Computed values

compound & space group & system & method & result & lab value \\
\hline
ScFe2BP & I4mm, no. 107 & - & r2SCAN+SOC & μ_orb of Sc (spins ∥ c) -0.003 μB & - \\
CsSmCdSe3 & Cmcm, no. 63 & - & r2SCAN+rVV10 & avg. on-site spring constant k of Cs 25 N/m; avg. on-site spring constant k of Sm 104 N/m; avg. on-site spring constant k of Cd 101 N/m; avg. on-site spring constant k of Se 91 N/m & - \\
CaSn(BO3)2(01-12) slab & R-3, no. 148 & a half-occupied layer of O termination above B, O, a half-occupied layer of O and CaSn, from the bulk band edges & HSE & surface electron affinity (EA) 3.02 eV & - \\
γ-Y2Si2O7 & - & - & r²SCAN & E_above_hull 0.0 meV/atom; cohesive energy Ec 6.91 eV per atom; ρ 4.05 g/cm3 & density 4.04 g/cm³ (γ, theoretical density) \\
Hf3Ti3CoAs2 & P-62m, no. 189 & - & r²SCAN & stiffness coefficient c11 257 GPa; stiffness coefficient c12 93.8 GPa; stiffness coefficient c13 113 GPa; stiffness coefficient c33 212 GPa; stiffness coefficient c44 113 GPa & - \\
Sc2CoIr & P4/mmm, no. 123 & - & r²SCAN & theoretical Eg (with SOC) 0.00 eV & - \\
ErMn2O5 & Pbam, no. 55 & absolute temperature 300 K & r2SCAN+U & ω at 50% κph accumulation 63 1/cm; ω at 90% κph accumulation 194 1/cm & - \\
Bi2O2S & Pnnm, no. 58 & - & r²SCAN & cell volume per atom 18.1 Å³/atom & - \\
EuClF & P4/nmm, no. 129 & - & r²SCAN & average atomic basin volume of europium from Bader analysis 18.3 Å³; average atomic basin volume of chlorine from Bader analysis 27.2 Å³; average atomic basin volume of fluorine from Bader analysis 12.7 Å³ & - \\
TiNiRuZn & Pmmm & - & r²SCAN & electron occupation of the 3d subshell per titanium atom 2.9; centroid of the occupied Ti 3d PDOS (EF = 0) -2.75 eV; electron occupation of the 3d subshell per nickel atom 8.9; centroid of the occupied Ni 3d PDOS (EF = 0) -2.16 eV; electron occupation of the 4d subshell per ruthenium atom 7.6; centroid of the occupied Ru 4d PDOS (EF = 0) -2.75 eV & - \\
C4H12CaO10(010) slab & P-1, no. 2 & H termination above H and H & r2SCAN+rVV10 & specific surface energy 0.28 J/m2 & - \\
Rb2KOsO4 & I4/mmm, no. 139 & - & r²SCAN & E_f -1.51 eV per atom & - \\